First-principles data

Within r²SCAN+rVV10 with HSE06 band edges, TiRe (100) (Pm-3m)/YInO3 (10-10) (P6_3cm) (remark: this method failed a lab check: a barrier's change between two metals on one substrate) is found to have an n-type barrier height of 0.0377 eV and a p-type barrier height of 3.54 eV.

(HfO2)0.699(La2O3)0.205(SrO)0.096 glass was studied in r²SCAN+rVV10 (remark: a learned potential made the glass), where its dens. equals 7.794 g/cc, its modulus of elasticity equals 105.397 GPa, its average coordination number of the cations equals 6.505, its mean bond length equals 2.284 Å and its energy of formation equals -3.728 eV per atom.

the (011) C16H14FeN6S4 surface (P-1, no. 2) (outermost layer S, subsurface C, H, HS, H, N, C, C2H, H, N and C4H) was studied in r²SCAN+rVV10, where its atom-projected moment m of the Fe atoms closest to the surface equals 3.38 μ_B.

Within DFT (r2SCAN), Cu2MgPd9 (P4/mmm, no. 123) is found to have a lattice parameter a of 3.874 Å and a c-axis lattice parameter of 11.57 Å.

Ce2NdRb3Se6 (C2/m, no. 12) was studied in r²SCAN+rVV10, where its effective mass of electrons equals 5.10 m0.

the Ni3P (110) (I-4)/AlNbO4 (110) (C2/m) interface was studied in r²SCAN+rVV10, where its closest atomic contact across the interface equals 1.96 Å and its interface dipole equals 0.00222 eV.

the (110) CoO6RuSr3 surface (C2/c, no. 15) (outermost layer O, subsurface Co, from the bulk band edges) was studied in r²SCAN+U, where its surface ionization potential (IP) equals 3.18 eV.

Within DFT (r2SCAN), BNb5Ru4 (P2_1/m, no. 11) is found to have a crystallographic density Dx of 9.80 g/cc, an energy relative to competing phases of 38 meV atom⁻¹, a cohesive energy per atom of 6.73 eV per atom and a density of states at the Fermi energy of 0.64 per eV per atom.

InNV2 (R-3m, no. 166) was studied in MACE-MPA-0 (machine-learned potential), where its elastic constant C44 equals 39.48 GPa, its isotropic Poisson ratio (VRH) equals 0.312, its longitudinal sound speed in the polycrystalline material equals 5.115 km/s, its isotropic aggregate VS equals 2.671 km/s and its ΘD (elastic) equals 379.1 K.

Within DFT (r2SCAN), Co3Si (Pmmn, no. 59) is found to have a L* of 83, a CIELAB a* (+ red, − green) of 0.00, a CIE b* of 4 and a C* value in CIELAB color space of 4.

Within DFT (r2SCAN), Au4OsPd11Sn16 (C2/m, no. 12) is found to have an atomic volume of 20.6 Å³ per atom.

Bi3Hf on Al2O3 was studied in r²SCAN with HSE06 band edges (remark: a learned potential made the glass; doubtful), where its p-type barrier height equals 4.28 eV.